First-principles data

r²SCAN gives warwickite-type MgGaO4B a vibrational free energy (50 K) of 94 meV/atom, a vibrational free energy (100 K) of 93 meV/atom, a vibrational free energy (200 K) of 88 meV/atom, a vibrational free energy (298 K) of 77 meV/atom, a vibrational free energy (600 K) of 12 meV/atom and a vibrational free energy (1000 K) of -126 meV/atom.
LAK predicts that CrSc3O6 [R-3, #148] has a spin moment of Cr of 2.47 μB.
r2SCANh gives AlZnON [Pna2_1, #33] a calculated band gap of 3.29 eV.
HSE06 gives FeCuPb2Sr2O6 [Pnc2, #30] a calculated least direct gap of 2.77 eV, a density of 7.15 g/cm³ and an energy above competing phases of 7 meV/atom.
r2SCANh predicts that CdAg2SiTeSe3 [Cm, #8] has a formation energy of -0.42 eV per atom.
r²SCAN gives Cd2CaSb2 [P-3m1, #164] a lowest optical phonon at the zone centre (negative if imaginary) of 47.31 cm⁻¹.
HSE06 gives CsLiSO4 [Pnma] a calculated band gap of 7.13 eV.
r2SCAN+rVV10 predicts that Fm-3m PbF2 (110) with a Fd-3m ZnGa2O4 (110) overlayer has a work of separation of 1.03 J/m², a shortest distance across of 1.92 Å and an interface dipole of 1.26 eV.
r²SCAN predicts that IrOsRbP2 [I-4m2, #119] has a resistivity times mean free path along worst axis of 268 ×10⁻¹⁶ Ω m².
r²SCAN predicts that LuMo6Se8 [R-3] has a mean Bader charge (Lu) of 1.96 e, a mean Bader charge (Mo) of 0.81 e and a mean Bader charge (Se) of -0.86 e.
r2SCAN+SOC predicts that p-type conduction in Rh3DyC [Pm-3m, #221] (remark: The undoped crystal's own electrons and holes change the coefficient by 10 μV/K or more up to 10²⁰ per cm³ at 300 K, up to 10²⁰ at 600 K and up to 10²¹ at 900 K, and the second set's often at heavier doping and lower temperature too. Those values, of which some even have their sign reversed, hang on the overlap, and on giving electrons and holes the same relaxation time. r2SCAN can close a real gap. In the DFT code and without spin-orbit coupling, HSE06 gives these bands no gap) has a highest power factor over relaxation time (300 K) of 2.3 ×10¹⁰ W/(m K² s), a highest power factor over relaxation time (600 K) of 5.2 ×10¹⁰ W/(m K² s) and a highest power factor over relaxation time (900 K) of 7.6 ×10¹⁰ W/(m K² s).
r²SCAN predicts that BiAgBa4 [C2/c, #15] has a calculated band gap of 0.00 eV.
r²SCAN gives GaInMg3O6 [R3m, #160] a bulk over shear modulus of 2.55, a longitudinal sound speed of 7.09 km/s, a transverse sound speed of 3.60 km/s, a mean sound speed of 4.03 km/s, a Debye temperature of 528 K and a minimum lattice thermal conductivity of 1.5 W/(m K).
r2SCAN with HSE06 band edges gives the point defect P_As in MgSiAsP [Cc, #9] (in the growth limit that most favours this defect) a formation energy with Fermi level in mid gap of 0.02 eV.
r2SCAN+rVV10 gives Ca4AsBr5 [C2/m, #12] an elastic constant (C11) of 66.2 GPa, an elastic constant (C12) of 10.3 GPa, an elastic constant (C13) of 9.1 GPa, an elastic constant (C22) of 58.2 GPa, an elastic constant (C23) of 17.1 GPa and an elastic constant (C33) of 39.4 GPa.
r²SCAN gives ZrHfCaBaO6 [F-43m, #216] a formation energy of -3.52 eV per atom.